DFT results

[MACE-MPA-0 (machine-learned potential)] Pd6Mg2B [Fm-3m]: cell volume (36 atoms) = 539.9 Å³
[rVV10] Cr2CoGe [P4/mmm]: unit cell volume (4 atoms) = 48.07 Å³, volume per atom = 12.02 Å³
[PET-MAD-S 1.6 (machine-learned potential)] CsK2Au2 [Cmc21]: unit-cell volume (Z = 4) = 775.5 Å³
[r2SCAN+rVV10] rock-salt AgBr: cell volume = 188.5 Å³, number of atoms in the cell = 8
[r2SCAN+rVV10] K2YAcTe4 [P2/m]: volume of the unit cell = 303.5 Å³, number of formula units Z = 1
[HSEsol+SOC] TiB [Cmcm]: unit cell volume = 82.12 Å³, number of atoms in the cell = 8, volume per atom = 10.27 Å³
[r2SCAN meta-GGA] CsPt5SnTe2 [Pmma]: unit cell volume (Z = 2) = 425.5 Å³
[vdW-DF] BaCaN12 [Pm]: cell volume = 219.6 Å³, number of formula units Z = 1
[r2SCAN meta-GGA] Cd3Sn2SeTe4 [I4mm]: unit cell volume = 576.0 Å³, number of formula units Z = 2
[r2SCAN meta-GGA] Sr2SnSiN4 [I-4]: volume of the conventional unit cell (16 atoms) = 240.0 Å³
[r2SCAN meta-GGA] Al8Ti8Ta5Nb3O48 [P1]: unit cell volume = 744.5 Å³, number of formula units Z = 1
[PET-OMat-S (machine-learned potential)] LaY2B6 [R-3m]: cell volume V (hexagonal axes) = 345.4 Å³, number of formula units Z = 3, volume per atom = 12.79 Å³
[r2SCAN meta-GGA] BiAlO3 [I4/m]: cell volume V = 507.6 Å³, number of formula units Z = 8, volume per atom = 12.69 Å³
[r2SCAN meta-GGA] ScNi2Ge2Si [I4/mmm]: conventional cell volume = 360.0 Å³, number of formula units Z = 4, volume per atom = 15.00 Å³
[r2SCAN meta-GGA] Mg16AgAl12 [Cm]: unit cell volume (Z = 2) = 1130 Å³
[r2SCAN meta-GGA] LiMgAlF6 [P321]: conventional cell volume (27 atoms) = 268.9 Å³, volume per atom = 9.960 Å³
[r2SCAN meta-GGA] Ni2Al3 [I4/mmm]: unit cell volume (Z = 2) = 124.7 Å³
[r2SCAN+rVV10] BeAl2Se4 [Fd-3m]: unit-cell volume = 1086 Å³, number of formula units Z = 8
[r2SCAN meta-GGA] TiTaAuN [P6_3mc]: volume of the conventional unit cell = 110.8 Å³, number of atoms in the cell = 8, volume per atom = 13.85 Å³
[r2SCAN meta-GGA] Gd15Bi16InO48 [R3]: cell volume (hexagonal axes, Z = 3) = 3785 Å³
[r2SCAN meta-GGA] BaSnSb2S6 [P21/c]: unit cell volume = 2106 Å³, number of formula units Z = 8
[r2SCAN+rVV10] CdSnZn2Te4 [I-4]: unit cell volume (Z = 2) = 535.0 Å³
[SevenNet-0 (machine-learned potential)] LiNbIrAl [P-43m]: cell volume V (Z = 4) = 236.9 Å³
[MEAM (force field)] MnNi7 [I4/mmm]: cell volume V (Z = 2) = 177.7 Å³
[HSE12+SOC] LaScIn4 [P6/mmm]: unit-cell volume = 152.4 Å³, number of formula units Z = 1
[r2SCAN+U] Cr4Si2O7Cl2 [Pc]: cell volume V = 854.4 Å³, number of formula units Z = 4
[DFT (PBE)] Ba2SrHf3O9 [P-3m1]: cell volume V = 219.2 Å³, number of atoms in the cell = 15
[HSEsol] DyAs [Fm-3m]: volume of the unit cell = 189.6 Å³, number of formula units Z = 4
[r2SCAN+SOC] BaSeI [C2/m]: conventional cell volume (12 atoms) = 478.0 Å³, volume per atom = 39.83 Å³
[r2SCAN+rVV10] CdBeS2 [Pna2_1]: unit cell volume = 302.4 Å³, number of formula units Z = 4, volume per atom = 18.90 Å³
[r2SCAN meta-GGA] SiCO4 [P1]: volume of the conventional unit cell (Z = 2) = 142.5 Å³
[r2SCAN+rVV10] LaCu2In2 [C2/m]: volume of the unit cell = 213.0 Å³, number of formula units Z = 2, volume per atom = 21.30 Å³